Calculated properties

We ran HSE06 on the F–Hf complex (F_{i}–Hf_{Zr}) in monoclinic zirconia (remark: Hf_Zr–F_i can rearrange into a lower defect; the host may rearrange around F_i(0); F_i can rearrange into a lower defect) and found that its pairing energy (Hf_{Zr}^{0} + F_{i}^{0} -> (Hf_{Zr}-F_{i})^{0}, positive = bound) is -0.12 eV.
We ran HSE06 on the vacancy–B complex (VAl–BAl) in wurtzite aluminum nitride (remark: B_Al–v_Al can rearrange into a lower defect; v_Al can rearrange into a lower defect) and found that its pairing energy (B_{Al}^{0} + V_{Al}^{+1} -> (B_{Al}-V_{Al})^{+1}, positive = bound) is 0.59 eV, its pairing energy (B_{Al}^{0} + V_{Al}^{0} -> (B_{Al}-V_{Al})^{0}, positive = bound) is 0.51 eV, its pairing energy (B_{Al}^{0} + V_{Al}^{-1} -> (B_{Al}-V_{Al})^{-1}, positive = bound) is 0.54 eV, its pairing energy (B_{Al}^{0} + V_{Al}^{-2} -> (B_{Al}-V_{Al})^{-2}, positive = bound) is 0.45 eV and its pairing energy (B_{Al}^{0} + V_{Al}^{-3} -> (B_{Al}-V_{Al})^{-3}, positive = bound) is 0.31 eV.
We ran HSE06 on the H–P complex (H_{i}–P_{Si}) in sinoite (disilicon dinitride oxide) (remark: P_Si–H_i(+2) is lower with its parts further apart) and found that its pairing energy (P_{Si}^{+1} + H_{i}^{+1} -> (P_{Si}-H_{i})^{+2}, positive = bound) is -0.97 eV.
When the Sn–Mg complex (SnGa–MgGa) in β-gallium oxide (space group C2/m) is calculated with PBE0, the pairing energy (Mg_{Ga}^{0} + Sn_{Ga}^{+1} -> (Mg_{Ga}-Sn_{Ga})^{+1}, positive = bound) is 0.18 eV and the pairing energy (Mg_{Ga}^{-1} + Sn_{Ga}^{+1} -> (Mg_{Ga}-Sn_{Ga})^{0}, positive = bound) is 0.48 eV.
When Al on Sn's site next to N on O's site in rutile SnO2 (space group P42/mnm) is calculated with HSE06, the pairing energy (Al_{Sn}^{-1} + N_{O}^{0} -> (Al_{Sn}-N_{O})^{-1}, positive = bound) is 0.07 eV.
When the Ti–Si complex (TiHf–SiHf) in hafnon (hafnium silicate) is calculated with HSE06, the pairing energy (Si_{Hf}^{+1} + Ti_{Hf}^{0} -> (Si_{Hf}-Ti_{Hf})^{+1}, positive = bound) is 0.37 eV, the pairing energy (Si_{Hf}^{0} + Ti_{Hf}^{0} -> (Si_{Hf}-Ti_{Hf})^{0}, positive = bound) is 0.29 eV, the pairing energy (Si_{Hf}^{0} + Ti_{Hf}^{-1} -> (Si_{Hf}-Ti_{Hf})^{-1}, positive = bound) is 0.44 eV, the pairing energy (Si_{Hf}^{-1} + Ti_{Hf}^{-1} -> (Si_{Hf}-Ti_{Hf})^{-2}, positive = bound) is 0.16 eV and the pairing energy (Si_{Hf}^{-2} + Ti_{Hf}^{-1} -> (Si_{Hf}-Ti_{Hf})^{-3}, positive = bound) is -0.30 eV.
We ran HSE06 on Ga on Al's site next to a vacancy of Al in θ-Al2O3 (space group C2/m) and found that its pairing energy (Ga_{Al}^{0} + V_{Al}^{0} -> (Ga_{Al}-V_{Al})^{0}, positive = bound) is -0.17 eV, its pairing energy (Ga_{Al}^{0} + V_{Al}^{-1} -> (Ga_{Al}-V_{Al})^{-1}, positive = bound) is -0.17 eV and its pairing energy (Ga_{Al}^{0} + V_{Al}^{-2} -> (Ga_{Al}-V_{Al})^{-2}, positive = bound) is 0.14 eV.
When the Mg–Lu complex (MgHf–LuHf) in monoclinic hafnium oxide is calculated with HSE06 (remark: the host may rearrange around Lu_Hf–Mg_Hf(-1)), the pairing energy (Lu_{Hf}^{-1} + Mg_{Hf}^{0} -> (Lu_{Hf}-Mg_{Hf})^{-1}, positive = bound) is 0.29 eV.